DFT results

Compound & Space group & System & Method & Remark & Result \\
\hline
Mg4RhPt & C2/m & - & r²SCAN & - & absorption of a small sphere in water (400 to 700 nm) 21 μm²/μm³; absorption of a small sphere in water (700 to 1350 nm) 5.2 μm²/μm³ \\
Ca2CuAuSb2 & Pm & - & r²SCAN & - & states at the Fermi level per eV per atom of its element (Ca 3d) 0.026; states at the Fermi level per eV per atom of its element (Cu 3d) 0.007; states at the Fermi level per eV per atom of its element (Au 5d) 0.006; states at the Fermi level per eV per atom of its element (Sb 5s) 0.00; states at the Fermi level per eV per atom of its element (Sb 5p) 0.029 \\
intermetallic MnRh4Zn5 & C2/m & - & r²SCAN & metallic, and in good metals electrons carry most of the heat & bulk over shear modulus 2.61; longitudinal sound speed 5.13 km/s; transverse sound speed 2.59 km/s; mean sound speed 2.90 km/s; Debye temperature 363 K; minimum lattice thermal conductivity 1.0 W/(m K) \\
Fr2LiTlF6 (francium lithium thallium fluoride) & Fm-3m & - & r²SCAN & - & r2SCAN gap without the coupling 3.95 eV \\
Na5Nd4Si4O16F & I-4 & Na vacancy, site 2a at 0 0 0, in the growth that favours it most & r²SCAN with HSE06 band edges & further charges may be stable & formation energy with Fermi level at valence band top (charge 0) 1.73 eV; formation energy with Fermi level at valence band top (charge -1) 3.03 eV \\
Y3Ni2MnAl3 & P-62m & spins parallel & LDA (VWN) & - & largest spin moment on one atom 2.321 μB \\
YRh2IrC (yttrium rhodium iridium carbide) & P4/mmm & - & r²SCAN & - & interband ε2 (3 eV) 17; interband ε2 (5 eV) 11 \\
monoclinic ZrO2 & P21/c & Y on Zr's site next to Y on Zr's site & HSE & the host may rearrange around Y_Zr–Y_Zr(+2); the host may rearrange around Y_Zr(+1) & binding energy (positive if they attract) (Fermi level at the host's own trapped hole's level) 1.22 eV \\